Computed values

1. triclinic NpBrCl$_4$ (No. 2): r2SCAN+rVV10 energy above the convex hull 105 meV/atom, E$_{coh}$ per atom 3.66 eV per atom, theoretical density 4.20 g/cm^3, formation energy with SOC -1.734 eV per atom
2. monoclinic InKF$_3$ (No. 12): r2SCAN energy above the convex hull 23 meV/atom, E$_{coh}$ per atom 3.92 eV per atom, theoretical density 3.79 g/cm^3
3. Ba6Zn6ZrS14 (I4/mcm): r2SCAN+rVV10 energy above the convex hull 0.0 meV/atom, E$_{coh}$ per atom 4.44 eV per atom, theoretical density 4.47 g/cm^3
4. orthorhombic RuBa$_2$RbO$_5$ (No. 71): r2SCAN energy above the convex hull 14 meV/atom, E$_{coh}$ per atom 4.92 eV per atom, theoretical density 5.85 g/cm^3